First-principles data

MgAu₆Zn₁₂ (space group R3̄, No. 148)
functional: r²SCAN
distance to the convex hull: 46 meV per atom
E_coh: 2.29 eV atom⁻¹
density of states at the Fermi energy: 0.24 per eV per atom
unrenormalised electronic heat capacity coefficient: 10.8 mJ/(mol K²)
density: 10.97 g/cm^3
ΔHf (incl. SOC): -0.203 eV atom⁻¹

RhPd₃As₈ (space group R3̄, No. 148)
functional: r²SCAN
distance to the convex hull: 17 meV per atom
E_coh: 3.77 eV atom⁻¹
density of states at the Fermi energy: 0.37 per eV per atom
unrenormalised electronic heat capacity coefficient: 10.3 mJ/(mol K²)
density: 7.83 g/cm^3

Sr2MgIr4Ga3 (space group P-4m2)
functional: r²SCAN
distance to the convex hull: 41 meV per atom
E_coh: 4.79 eV atom⁻¹
density of states at the Fermi energy: 0.29 per eV per atom
unrenormalised electronic heat capacity coefficient: 6.9 mJ/(mol K²)
density: 10.16 g/cm^3
ΔHf (incl. SOC): -0.533 eV atom⁻¹

CoInTaSe₃ (space group P2₁/m, No. 11)
functional: r²SCAN
distance to the convex hull: 113 meV per atom
E_coh: 4.36 eV atom⁻¹
density of states at the Fermi energy: 0.18 per eV per atom
unrenormalised electronic heat capacity coefficient: 2.58 mJ/(mol K²)
density: 7.22 g/cm^3
ΔHf (incl. SOC): -0.579 eV atom⁻¹

Na₂NiPdH₆ (space group Fm3̄m, No. 225)
functional: r²SCAN
distance to the convex hull: 1 meV per atom
E_coh: 2.75 eV atom⁻¹
density of states at the Fermi energy: 0.13 per eV per atom
unrenormalised electronic heat capacity coefficient: 3.2 mJ/(mol K²)
density: 4.31 g/cm^3

MgAu₅Zn (space group P4/mmm, No. 123)
functional: r²SCAN
distance to the convex hull: 58 meV per atom
E_coh: 3.15 eV atom⁻¹
density of states at the Fermi energy: 0.32 per eV per atom
unrenormalised electronic heat capacity coefficient: 5.18 mJ/(mol K²)
density: 14.33 g/cm^3
ΔHf (incl. SOC): -0.254 eV atom⁻¹

GdFe₂Ge₂ (space group I4/mmm, No. 139)
functional: r²SCAN
distance to the convex hull: 0.0 meV per atom
E_coh: 4.67 eV atom⁻¹
density of states at the Fermi energy: 0.34 per eV per atom
unrenormalised electronic heat capacity coefficient: 4.00 mJ/(mol K²)
density: 8.14 g/cm^3

IrPt₃ (space group P4/nmm, No. 129)
functional: r²SCAN
distance to the convex hull: 10 meV per atom
E_coh: 6.03 eV atom⁻¹
density of states at the Fermi energy: 1.44 per eV per atom
unrenormalised electronic heat capacity coefficient: 13.60 mJ/(mol K²)
density: 21.49 g/cm^3
ΔHf (incl. SOC): 0.016 eV atom⁻¹